Computed values

* WSeTe, nanosheet: DFT (LDA) (remark: doubtful) IP 4.9 eV
* BaAgSF (space group P4/nmm), (1 0 1) facet, outermost layer S, subsurface AgF, from the bulk band edges: DFT (r2SCAN) surface IP 5.1 eV
* Ba3Mo2O7 (space group I4/mmm), (105) surface, ending in O over half a plane of O, O and Ba, from the bulk band edges: r²SCAN+U surface IP 3.8 eV
* Ba2SnTe2S2 (space group P2_1/m), (0 0 1) facet, outermost layer Ba, subsurface Te, from the bulk band edges: hybrid DFT (HSE06) surface IP 3.8 eV